Q: What does PET-OMAD-S (machine-learned potential) give for HfAg2In (No. 225)?
A: The VRH shear modulus G is 24.77 GPa, the VRH-averaged elastic modulus E is 69.25 GPa, the single-crystal elastic constant C11 is 119.8 GPa, the single-crystal elastic constant C12 is 109.3 GPa, the single-crystal elastic constant C44 is 59.79 GPa and the νH is 0.398.

Task: estimate the PBEsol result for RbNaPdC2 (No. 156).
Answer: VRH shear modulus G 12.35 GPa, VRH-averaged elastic modulus E 33.51 GPa, single-crystal elastic constant C11 33.54 GPa, single-crystal elastic constant C12 22.42 GPa and single-crystal elastic constant C13 14.26 GPa

Task: estimate the SevenNet-l3i5 (machine-learned potential) result for PdPtGe (P3m1) (remark: doubtful: it relaxed to a cell whose proportions differ from the given one's by over 8%).
Answer: VRH shear modulus G 17.87 GPa, VRH-averaged elastic modulus E 50.84 GPa, single-crystal elastic constant C11 194.8 GPa, single-crystal elastic constant C12 164.2 GPa, single-crystal elastic constant C13 108.1 GPa and single-crystal elastic constant C33 88.85 GPa

Q: What does SevenNet-0 (machine-learned potential) give for NaMgBO3 (P-1)?
A: The VRH shear modulus G is 25.55 GPa, the VRH-averaged elastic modulus E is 67.16 GPa, the νH is 0.314, the longitudinal wave velocity of the polycrystalline aggregate is 5.970 km s⁻¹, the transverse elastic wave velocity in the polycrystal is 3.106 km s⁻¹ and the Debye temperature derived from elastic moduli is 464.1 K.

Task: estimate the PET-OMat-S (machine-learned potential) result for AgTlGeSe4 (I-4).
Answer: VRH shear modulus G 14.56 GPa, VRH-averaged elastic modulus E 36.84 GPa, single-crystal elastic constant C11 37.63 GPa, single-crystal elastic constant C12 20.16 GPa, single-crystal elastic constant C13 20.04 GPa and single-crystal elastic constant C33 39.84 GPa

Task: estimate the PBEsol result for La2Ir3CuZn4 (No. 115).
Answer: VRH shear modulus G 28.62 GPa, VRH-averaged elastic modulus E 79.69 GPa, single-crystal elastic constant C11 155.1 GPa, single-crystal elastic constant C12 91.75 GPa, single-crystal elastic constant C13 114.0 GPa and single-crystal elastic constant C33 171.6 GPa

Q: What does PET-OMat-S (machine-learned potential) give for La3LuNi4Sn2 (Amm2)?
A: The VRH shear modulus G is 24.42 GPa, the VRH-averaged elastic modulus E is 65.70 GPa, the highest Γ-point phonon frequency of the simulation cell is 182.9 cm^-1, the E_mix (ref. La2Ni2Sn and Lu2Ni2Sn, both P4/mbm) is 12.96 meV/atom, the νH is 0.345 and the longitudinal wave velocity of the polycrystalline aggregate is 3.555 km s⁻¹.

Task: estimate the PET-OMat-S (machine-learned potential) result for VWO5 (Cm).
Answer: VRH shear modulus G 60.45 GPa, VRH-averaged elastic modulus E 159.6 GPa, νH 0.320, longitudinal wave velocity of the polycrystalline aggregate 6.413 km s⁻¹, transverse elastic wave velocity in the polycrystal 3.298 km s⁻¹ and Debye temperature derived from elastic moduli 462.6 K

Task: estimate the PET-OMat-S+D3(BJ) (machine-learned potential) result for CdHg5S4Se2 (No. 1).
Answer: VRH shear modulus G 15.22 GPa, VRH-averaged elastic modulus E 38.83 GPa, highest Γ-point phonon frequency of the simulation cell 334.2 cm^-1, E_mix (ref. Hg3S2Se and Cd3S2Se, both C2) 2.816 meV/atom, νH 0.276 and longitudinal wave velocity of the polycrystalline aggregate 2.480 km s⁻¹

Q: What does PET-MAD-S 1.6 (machine-learned potential) give for MgGa2HfN4 (No. 10)?
A: The VRH shear modulus G is 121.3 GPa, the VRH-averaged elastic modulus E is 307.5 GPa, the νH is 0.267, the longitudinal wave velocity of the polycrystalline aggregate is 6.859 km s⁻¹, the transverse elastic wave velocity in the polycrystal is 3.868 km s⁻¹ and the Debye temperature derived from elastic moduli is 590.9 K.

Q: What does MACE-MPA-0 (machine-learned potential) give for In4AlSb5 (R3m)?
A: The VRH shear modulus G is 17.90 GPa, the VRH-averaged elastic modulus E is 46.98 GPa, the single-crystal elastic constant C11 is 71.01 GPa, the single-crystal elastic constant C12 is 29.42 GPa, the single-crystal elastic constant C13 is 24.03 GPa and the single-crystal elastic constant C33 is 78.38 GPa.

Task: estimate the MACE-MPA-0 (machine-learned potential) result for CaPb2 (No. 166).
Answer: VRH shear modulus G 14.72 GPa, VRH-averaged elastic modulus E 37.62 GPa, single-crystal elastic constant C11 43.71 GPa, single-crystal elastic constant C12 18.22 GPa, single-crystal elastic constant C13 20.78 GPa and single-crystal elastic constant C33 47.85 GPa